Crystal, Space group, Functional, Theoretical blueshift of the absorption onset from the bandgap [eV], Energy at which direct absorption first reaches 10 per micrometre [eV], Optical absorption coefficient for vertical transitions at a wavelength of 589 nm [per μm], Ideal PCE at 0.5 μm absorber thickness (direct transitions only) [%]
orthorhombic InCa11Sb9, No. 45, r2SCAN+rVV10 shifted to the HSE06 gap, 0.20, 1.83, 28, 28.4